First-principles data

formula  space group  system  measured  theory  remark  result
ScZnInGa  Pmmm  -  -  r2SCAN  -  K_0 81 GPa
trigonal Cs₃RbCd₂F₉ (cesium rubidium cadmium fluoride)  P3̄m1  -  -  r2SCAN  -  N_4d(E_F) of Cd in states/(eV·Cd atom) 0.40; N_2p(E_F) of F in states/(eV·F atom) 0.36
rhombohedral NiCo₃Te₈ (nickel cobalt telluride)  R3̄m  -  -  r2SCAN+rVV10  -  ΔH_f -0.17 eV atom⁻¹
monoclinic Ba₂GaAsO  P2₁/m  absolute temperature 300 K  -  r2SCAN+rVV10  -  cubic anharmonicity of the forces at classical thermal amplitudes as a percentage of the harmonic term 21; four-phonon scattering as a percentage of all scattering of heat-carrying phonons 12; coherence contribution to lattice thermal conductivity in percent 8
rhombohedral Ca₂Cu₃Sn intermetallic  R3̄m  in the Ca₂Pt₃Sn lattice  -  HISS+SOC  -  density of electronic states g(E) within roughly 0.2 eV on either side of the Fermi level 0.367 states/eV per atom
SiMgON glass (24.2 at.% Si, 17.5 at.% Mg, 43.1 at.% O and 15.2 at.% N)  -  -  -  r2SCAN  a learned potential made the glass  ε_s 8.115
triclinic C₂₄H₄₀CoN₂Si₂  P1̄  -  -  HSE06  -  computed E_g 2.30 eV
rhombohedral silver metaniobate  R3̄  -  AgNbO3 (perovskite type): density = 6.782 g/cm³ (X-ray cell volume)  r2SCAN  -  energy above the convex hull 11 meV atom⁻¹; cohesive energy E_c 5.65 eV atom⁻¹; density ρ 6.12 g cm⁻³
CsCaCuBr4  P21/m  -  -  r2SCAN+rVV10  -  ΔH_f -1.68 eV atom⁻¹
tetragonal Mo₂Al₃ intermetallic  P4/m  -  -  HSE06  -  computed E_g 0.00 eV
SiO2  -  C migration by the vacancy mechanism, α-quartz, on O's site, paired with a vacancy of O, charge 0, unpaired electrons: 2  -  RPA+ on HSE06's orbitals  The r2SCAN search in the smaller supercell gave a path whose top lies 0.2 eV above this path's highest saddle in that same cell; this method missed its lab check  E_m (3D) 4.66 eV
tetragonal SrY₂Ru intermetallic  P4/mmm  -  -  r2SCAN  -  ΔH_f -0.16 eV atom⁻¹